At the HSE06 with spin–orbit coupling level, pyrite-type PdN$_2$ shows a undoped Seebeck coefficient with scattering by density of states (600 K) of -73 μV/K and a undoped Seebeck coefficient with scattering by density of states (900 K) of -63 μV/K.

At the r²SCAN with spin–orbit coupling level, hexagonal-diamond Ge (P63/mmc) (remark: The undoped crystal's own electrons and holes change the coefficient by 10 μV/K or more up to 10¹⁹ per cm³ at 300 K, up to 10¹⁹ at 600 K and up to 10²⁰ at 900 K, and the second set's often at heavier doping and lower temperature too. Those values, of which some even have their sign reversed, hang on the gap, and on giving electrons and holes the same relaxation time. r2SCAN can close a real gap. HSE06 gives these bands a gap of 0.29 eV) shows a undoped Seebeck coefficient with scattering by density of states (300 K) of -72 μV/K, a undoped Seebeck coefficient with scattering by density of states (600 K) of -98 μV/K and a undoped Seebeck coefficient with scattering by density of states (900 K) of -84 μV/K.

At the r²SCAN with spin–orbit coupling level, hexagonal Pt$_2$LaB (No. 180) (remark: The undoped crystal's own electrons and holes change the coefficient by 10 μV/K or more up to 10²¹ per cm³ at 300 K, up to 10²¹ at 600 K and up to 10²¹ at 900 K, and the second set's often at heavier doping and lower temperature too. Those values, of which some even have their sign reversed, hang on the overlap, and on giving electrons and holes the same relaxation time. r2SCAN can close a real gap. HSE06 gives these bands no gap) shows a undoped Seebeck coefficient with scattering by density of states (300 K) of 4 μV/K, a undoped Seebeck coefficient with scattering by density of states (600 K) of 4 μV/K and a undoped Seebeck coefficient with scattering by density of states (900 K) of 4 μV/K.

At the r²SCAN with spin–orbit coupling level, tetragonal CaTe$_2$ (No. 140) (remark: The undoped crystal's own electrons and holes change the coefficient by 10 μV/K or more up to 10¹⁸ per cm³ at 300 K, up to 10¹⁹ at 600 K and up to 10²⁰ at 900 K, and the second set's often at heavier doping and lower temperature too. Those values, of which some even have their sign reversed, hang on the gap, and on giving electrons and holes the same relaxation time. r2SCAN usually makes a gap too narrow. HSE06 gives these bands a gap of 0.58 eV) shows a undoped Seebeck coefficient with scattering by density of states (300 K) of 446 μV/K, a undoped Seebeck coefficient with scattering by density of states (600 K) of 241 μV/K and a undoped Seebeck coefficient with scattering by density of states (900 K) of 171 μV/K.

According to r²SCAN with spin–orbit coupling, chalcopyrite BeSiAs$_2$ has a undoped Seebeck coefficient with scattering by density of states (600 K) of 215 μV/K and a undoped Seebeck coefficient with scattering by density of states (900 K) of 115 μV/K.

At the r²SCAN with spin–orbit coupling level, spinel Sn3N4 (Fd-3m) (remark: The undoped crystal's own electrons and holes change the coefficient by 10 μV/K or more up to 10¹⁹ per cm³ at 900 K, and the second set's often at heavier doping and lower temperature too. Those values, of which some even have their sign reversed, hang on the gap, and on giving electrons and holes the same relaxation time. r2SCAN usually makes a gap too narrow. HSE06 gives these bands a gap of 1.64 eV) shows a undoped Seebeck coefficient with scattering by density of states (600 K) of -620 μV/K and a undoped Seebeck coefficient with scattering by density of states (900 K) of -372 μV/K.

According to r²SCAN with spin–orbit coupling, cubic InCu$_4$Dy (No. 216) (remark: The undoped crystal's own electrons and holes change the coefficient by 10 μV/K or more up to 10²¹ per cm³ at 300 K, up to 10²¹ at 600 K and up to 10²¹ at 900 K, and the second set's often at heavier doping and lower temperature too. Those values hang on the overlap, and on giving electrons and holes the same relaxation time. r2SCAN can close a real gap. In the DFT code and without spin-orbit coupling, HSE06 gives these bands no gap) has a undoped Seebeck coefficient with scattering by density of states (300 K) of -95 μV/K, a undoped Seebeck coefficient with scattering by density of states (600 K) of -79 μV/K and a undoped Seebeck coefficient with scattering by density of states (900 K) of -55 μV/K.

According to HSE06 with spin–orbit coupling, Cu2CdGeTe2S2 (Fmm2) has a undoped Seebeck coefficient with scattering by density of states (600 K) of -544 μV/K and a undoped Seebeck coefficient with scattering by density of states (900 K) of -395 μV/K.

According to r²SCAN with spin–orbit coupling, cubic Ag$_3$AsO$_4$ (No. 218) (remark: The undoped crystal's own electrons and holes change the coefficient by 10 μV/K or more up to 10²⁰ per cm³ at 300 K, up to 10²⁰ at 600 K and up to 10²¹ at 900 K, and the second set's often at heavier doping and lower temperature too. Those values, of which some even have their sign reversed, hang on the gap, and on giving electrons and holes the same relaxation time. r2SCAN usually makes a gap too narrow. HSE06 gives these bands a gap of 1.23 eV) has a undoped Seebeck coefficient with scattering by density of states (300 K) of -143 μV/K, a undoped Seebeck coefficient with scattering by density of states (600 K) of -104 μV/K and a undoped Seebeck coefficient with scattering by density of states (900 K) of -91 μV/K.

At the r²SCAN with spin–orbit coupling level, orthorhombic Al$_2$BaSi$_2$ (No. 63) (remark: The undoped crystal's own electrons and holes change the coefficient by 10 μV/K or more up to 10²¹ per cm³ at 300 K, up to 10²¹ at 600 K and up to 10²¹ at 900 K, and the second set's often at heavier doping and lower temperature too. Those values, of which some even have their sign reversed, hang on the overlap, and on giving electrons and holes the same relaxation time. r2SCAN can close a real gap) shows a undoped Seebeck coefficient with scattering by density of states (300 K) of 11 μV/K and a undoped Seebeck coefficient with scattering by density of states (900 K) of 5 μV/K.

According to HSE06 with spin–orbit coupling, rhombohedral Bi$_2$GeSe$_4$ (No. 166) has a undoped Seebeck coefficient with scattering by density of states (300 K) of -218 μV/K, a undoped Seebeck coefficient with scattering by density of states (600 K) of -183 μV/K and a undoped Seebeck coefficient with scattering by density of states (900 K) of -151 μV/K.

At the r²SCAN with spin–orbit coupling level, monoclinic In$_2$Ba$_3$P$_4$ (No. 15) shows a undoped Seebeck coefficient with scattering by density of states (900 K) of 595 μV/K.

At the r²SCAN with spin–orbit coupling level, cubic Cd$_7$HgTe$_8$ (No. 216) (remark: The undoped crystal's own electrons and holes change the coefficient by 10 μV/K or more up to 10¹⁸ per cm³ at 900 K, and the second set's often at heavier doping and lower temperature too. Those values hang on the gap, and on giving electrons and holes the same relaxation time. r2SCAN usually makes a gap too narrow. HSE06 gives these bands a gap of 1.00 eV) shows a undoped Seebeck coefficient with scattering by density of states (600 K) of -523 μV/K and a undoped Seebeck coefficient with scattering by density of states (900 K) of -344 μV/K.

According to r²SCAN with spin–orbit coupling, rhombohedral AlGa$_4$Sb$_5$ (No. 160) (remark: The undoped crystal's own electrons and holes change the coefficient by 10 μV/K or more up to 10¹⁸ per cm³ at 600 K and up to 10¹⁹ at 900 K, and the second set's often at heavier doping and lower temperature too. Those values, of which some even have their sign reversed, hang on the gap, and on giving electrons and holes the same relaxation time. r2SCAN usually makes a gap too narrow. HSE06 gives these bands a gap of 0.76 eV) has a undoped Seebeck coefficient with scattering by density of states (300 K) of -672 μV/K, a undoped Seebeck coefficient with scattering by density of states (600 K) of -335 μV/K and a undoped Seebeck coefficient with scattering by density of states (900 K) of -229 μV/K.

According to r²SCAN with spin–orbit coupling, monoclinic TiSe$_3$ (No. 11) (remark: The undoped crystal's own electrons and holes change the coefficient by 10 μV/K or more up to 10¹⁹ per cm³ at 300 K, up to 10²⁰ at 600 K and up to 10²⁰ at 900 K, and the second set's often at heavier doping and lower temperature too. Those values, of which some even have their sign reversed, hang on the gap, and on giving electrons and holes the same relaxation time. r2SCAN usually makes a gap too narrow. HSE06 gives these bands a gap of 0.46 eV) has a undoped Seebeck coefficient with scattering by density of states (300 K) of 102 μV/K, a undoped Seebeck coefficient with scattering by density of states (600 K) of 26 μV/K and a undoped Seebeck coefficient with scattering by density of states (900 K) of 5 μV/K.

According to HSE06 with spin–orbit coupling, WP2 (Cmc21) has a undoped Seebeck coefficient with scattering by density of states (300 K) of -1 μV/K, a undoped Seebeck coefficient with scattering by density of states (600 K) of -34 μV/K and a undoped Seebeck coefficient with scattering by density of states (900 K) of -54 μV/K.

At the HSE06 with spin–orbit coupling level, monoclinic Si$_2$Te$_3$S (No. 8) shows a undoped Seebeck coefficient with scattering by density of states (900 K) of -773 μV/K.

At the r²SCAN with spin–orbit coupling level, Pd3Bi2Se2 (C2/m) (remark: The undoped crystal's own electrons and holes change the coefficient by 10 μV/K or more up to 10²¹ per cm³ at 300 K, up to 10²¹ at 600 K and up to 10²¹ at 900 K, and the second set's often at heavier doping and lower temperature too. Those values, of which some even have their sign reversed, hang on the overlap, and on giving electrons and holes the same relaxation time. r2SCAN can close a real gap. HSE06 gives these bands no gap) shows a undoped Seebeck coefficient with scattering by density of states (300 K) of -4 μV/K, a undoped Seebeck coefficient with scattering by density of states (600 K) of -5 μV/K and a undoped Seebeck coefficient with scattering by density of states (900 K) of -6 μV/K.

According to r²SCAN with spin–orbit coupling, orthorhombic PdTiGe (No. 62) (remark: The undoped crystal's own electrons and holes change the coefficient by 10 μV/K or more up to 10²⁰ per cm³ at 300 K, up to 10²¹ at 600 K and up to 10²¹ at 900 K, and the second set's often at heavier doping and lower temperature too. Those values hang on the overlap, and on giving electrons and holes the same relaxation time. HSE06 gives these bands no gap) has a undoped Seebeck coefficient with scattering by density of states (300 K) of -28 μV/K, a undoped Seebeck coefficient with scattering by density of states (600 K) of -24 μV/K and a undoped Seebeck coefficient with scattering by density of states (900 K) of -12 μV/K.

At the r²SCAN with spin–orbit coupling level, monoclinic ZnSb$_2$ (No. 14) (remark: The undoped crystal's own electrons and holes change the coefficient by 10 μV/K or more up to 10¹⁸ per cm³ at 600 K and up to 10¹⁹ at 900 K, and the second set's often at heavier doping and lower temperature too. Those values hang on the gap, and on giving electrons and holes the same relaxation time. r2SCAN usually makes a gap too narrow. HSE06 gives these bands a gap of 0.80 eV) shows a undoped Seebeck coefficient with scattering by density of states (300 K) of -614 μV/K, a undoped Seebeck coefficient with scattering by density of states (600 K) of -106 μV/K and a undoped Seebeck coefficient with scattering by density of states (900 K) of 26 μV/K.

According to HSE06 with spin–orbit coupling, orthorhombic AuNa$_2$Sb (No. 63) has a undoped Seebeck coefficient with scattering by density of states (300 K) of -442 μV/K, a undoped Seebeck coefficient with scattering by density of states (600 K) of -373 μV/K and a undoped Seebeck coefficient with scattering by density of states (900 K) of -291 μV/K.

At the r²SCAN with spin–orbit coupling level, Ge4Se3S (P-1) (remark: The undoped crystal's own electrons and holes change the coefficient by 10 μV/K or more up to 10¹⁸ per cm³ at 900 K, and the second set's often at heavier doping and lower temperature too. Those values hang on the gap, and on giving electrons and holes the same relaxation time. r2SCAN usually makes a gap too narrow. HSE06 gives these bands a gap of 1.43 eV) shows a undoped Seebeck coefficient with scattering by density of states (600 K) of -691 μV/K and a undoped Seebeck coefficient with scattering by density of states (900 K) of -431 μV/K.

At the r²SCAN with spin–orbit coupling level, chalcopyrite InCuSe$_2$ (No. 122) (remark: The undoped crystal's own electrons and holes change the coefficient by 10 μV/K or more up to 10¹⁹ per cm³ at 300 K, up to 10²⁰ at 600 K and up to 10²⁰ at 900 K, and the second set's often at heavier doping and lower temperature too. Those values, of which some even have their sign reversed, hang on the gap, and on giving electrons and holes the same relaxation time. r2SCAN can close a real gap) shows a undoped Seebeck coefficient with scattering by density of states (300 K) of -5 μV/K, a undoped Seebeck coefficient with scattering by density of states (600 K) of -3 μV/K and a undoped Seebeck coefficient with scattering by density of states (900 K) of -10 μV/K.

According to HSE06 with spin–orbit coupling, orthorhombic CaSrBa$_2$Sb$_2$O (No. 71) has a undoped Seebeck coefficient with scattering by density of states (600 K) of -275 μV/K and a undoped Seebeck coefficient with scattering by density of states (900 K) of -203 μV/K.

According to HSE06 with spin–orbit coupling, Ru2HfSi (Fm-3m) has a undoped Seebeck coefficient with scattering by density of states (600 K) of 636 μV/K and a undoped Seebeck coefficient with scattering by density of states (900 K) of 423 μV/K.

According to r²SCAN with spin–orbit coupling, zinc-blende InP has a undoped Seebeck coefficient with scattering by density of states (600 K) of -864 μV/K and a undoped Seebeck coefficient with scattering by density of states (900 K) of -563 μV/K.

At the r²SCAN with spin–orbit coupling level, α-MoSi2 (I4/mmm) (remark: The undoped crystal's own electrons and holes change the coefficient by 10 μV/K or more up to 10²¹ per cm³ at 300 K, up to 10²¹ at 600 K and up to 10²¹ at 900 K, and the second set's often at heavier doping and lower temperature too. Those values hang on the overlap, and on giving electrons and holes the same relaxation time. HSE06 gives these bands no gap) shows a undoped Seebeck coefficient with scattering by density of states (300 K) of 3 μV/K, a undoped Seebeck coefficient with scattering by density of states (600 K) of 5 μV/K and a undoped Seebeck coefficient with scattering by density of states (900 K) of 4 μV/K.

At the r²SCAN with spin–orbit coupling level, tetragonal BiCa$_2$BaAs (No. 99) shows a undoped Seebeck coefficient with scattering by density of states (900 K) of -725 μV/K.

According to HSE06 with spin–orbit coupling, orthorhombic GaCa$_3$As$_3$ (No. 62) has a undoped Seebeck coefficient with scattering by density of states (600 K) of 41 μV/K and a undoped Seebeck coefficient with scattering by density of states (900 K) of -132 μV/K.

According to r²SCAN with spin–orbit coupling, Cu2CdGeSe3S (Cm) (remark: The undoped crystal's own electrons and holes change the coefficient by 10 μV/K or more up to 10¹⁹ per cm³ at 600 K and up to 10²⁰ at 900 K, and the second set's often at heavier doping and lower temperature too. Those values, of which some even have their sign reversed, hang on the gap, and on giving electrons and holes the same relaxation time. r2SCAN usually makes a gap too narrow. HSE06 gives these bands a gap of 0.97 eV) has a undoped Seebeck coefficient with scattering by density of states (300 K) of -436 μV/K, a undoped Seebeck coefficient with scattering by density of states (600 K) of -197 μV/K and a undoped Seebeck coefficient with scattering by density of states (900 K) of -126 μV/K.

At the r²SCAN with spin–orbit coupling level, antiperovskite AlCSm₃ (remark: The undoped crystal's own electrons and holes change the coefficient by 10 μV/K or more up to 10²⁰ per cm³ at 300 K, up to 10²¹ at 600 K and up to 10²¹ at 900 K, and the second set's often at heavier doping and lower temperature too. Those values hang on the overlap, and on giving electrons and holes the same relaxation time. r2SCAN can close a real gap) shows a undoped Seebeck coefficient with scattering by density of states (300 K) of -24 μV/K, a undoped Seebeck coefficient with scattering by density of states (600 K) of -18 μV/K and a undoped Seebeck coefficient with scattering by density of states (900 K) of -28 μV/K.

According to r²SCAN with spin–orbit coupling, tetragonal Rh$_5$Sc$_2$GeB$_2$ (No. 127) (remark: The undoped crystal's own electrons and holes change the coefficient by 10 μV/K or more up to 10²¹ per cm³ at 300 K, up to 10²¹ at 600 K and up to 10²¹ at 900 K, and the second set's often at heavier doping and lower temperature too. Those values, of which some even have their sign reversed, hang on the overlap, and on giving electrons and holes the same relaxation time. r2SCAN can close a real gap. HSE06 gives these bands no gap) has a undoped Seebeck coefficient with scattering by density of states (300 K) of -1 μV/K, a undoped Seebeck coefficient with scattering by density of states (600 K) of -8 μV/K and a undoped Seebeck coefficient with scattering by density of states (900 K) of -15 μV/K.